NP6Y8 [#225] by DFT (r2SCAN) → conventional cell volume 1390 Å³, number of formula units Z 4, volume per atom 23.17 Å³